Simulation summary

PBE gives cubic Laves phase LuCo2 (Fd-3m) a unit cell volume of 353.8 Å³ and a number of formula units Z of 8.
PBEsol gives AgCdGaTe2Se (No. 9) a unit cell volume of 702.0 Å³ and a number of atoms in the cell of 24.
PBEsol predicts that Cd3Se2Te (No. 156) has a unit cell volume of 180.3 Å³, a number of formula units Z of 1 and a volume per atom of 30.06 Å³.
r2SCAN+rVV10 predicts that MgInAlS4 (No. 74) has a cell volume V (28 atoms) of 566.2 Å³.
r2SCAN+rVV10 predicts that Rb2Ni3S4 (Fmmm) has a conventional cell volume of 776.9 Å³ and a number of formula units Z of 4.
r2SCAN predicts that Hf3Si (No. 221) has a volume of the conventional unit cell of 76.95 Å³, a number of atoms in the cell of 4 and a volume per atom of 19.24 Å³.
Stillinger-Weber (force field) gives ZnHgSeTe (No. 156) a unit cell volume of 112.9 Å³ and a number of formula units Z of 1.
r2SCAN gives Ga5PAs4 (No. 166) a unit-cell volume (hexagonal axes) of 554.0 Å³ and a number of formula units Z of 3.
r2SCAN+U gives FeHPO4 (No. 62) a unit cell volume (28 atoms) of 291.5 Å³.
HSE06 gives MoRh2 (No. 194) a volume of the conventional unit cell (6 atoms) of 85.63 Å³ and a volume per atom of 14.27 Å³.
PBEsol predicts that AuScSe2 (No. 156) has a conventional cell volume of 91.69 Å³, a number of atoms in the cell of 4 and a volume per atom of 22.92 Å³.
PBEsol gives AlGa3N4 (I-42m) a volume of the unit cell of 178.3 Å³ and a number of formula units Z of 2.
LAK predicts that ZrTiSi2O8 (No. 143) has a unit-cell volume of 232.7 Å³, a number of formula units Z of 1 and a volume per atom of 19.40 Å³.
r2SCAN predicts that Pt2B (No. 58) has a unit cell volume (Z = 2) of 78.54 Å³ and a volume per atom of 13.09 Å³.
PBE+D3(BJ) predicts that Hg2AsCl (R3m) has a cell volume (hexagonal axes, 12 atoms) of 364.6 Å³.
LAK predicts that W2P3 (P-6m2) has a cell volume of 79.53 Å³ and a number of atoms in the cell of 5.
PBE gives In3AlSb2P2 (No. 38) a unit cell volume of 473.3 Å³, a number of formula units Z of 2 and a volume per atom of 29.58 Å³.
r2SCAN+D4 gives CuInBr4 (No. 10) a cell volume V (Z = 1) of 161.6 Å³.
rev-vdW-DF2 predicts that Ga3B3N5As (No. 156) has a cell volume V of 160.4 Å³ and a number of formula units Z of 1.
PBE predicts that Tb2Ti2O5S2 (I4/mmm) has a volume of the unit cell (Z = 2) of 332.9 Å³.
AM05 predicts that InAlSb2 (No. 160) has a unit cell volume (hexagonal axes) of 767.4 Å³, a number of formula units Z of 6 and a volume per atom of 31.98 Å³.
HSE06 gives BaSrPtGa (No. 160) a volume of the conventional unit cell (hexagonal axes, 12 atoms) of 442.5 Å³.
r2SCAN predicts that LaOs2Ge2 (I4/mmm) has a unit cell volume of 188.9 Å³ and a number of atoms in the cell of 10.
r2SCAN predicts that Cs2BrIF2 (No. 107) has a unit cell volume of 395.1 Å³ and a number of formula units Z of 2.
r2SCAN predicts that HfNb2Pd15Si3 (No. 65) has a conventional cell volume (42 atoms) of 645.6 Å³.
PBEsol predicts that Cd2SnGeAs4 (C2) has a cell volume of 422.4 Å³ and a number of atoms in the cell of 16.
MACE-MPA-0+D3(BJ) (machine-learned potential) predicts that Na2BaSnO4 (I-42m) has a cell volume V of 259.4 Å³, a number of atoms in the cell of 16 and a volume per atom of 16.21 Å³.
PBEsol gives Cd2HfSnO6 (No. 14) a unit-cell volume (20 atoms) of 244.6 Å³.
AM05 predicts that InGa5Sb6 (No. 157) has a unit cell volume (12 atoms) of 356.3 Å³ and a volume per atom of 29.69 Å³.
PBEsol gives NbPt3 (I4/mmm) a unit-cell volume (Z = 2) of 122.9 Å³.
PBE+D3(BJ) gives PtBi2 (No. 139) a unit cell volume of 145.4 Å³ and a number of atoms in the cell of 6.
r2SCAN predicts that ThMg2 (Fd-3m) has a volume of the unit cell (Z = 8) of 626.4 Å³ and a volume per atom of 26.10 Å³.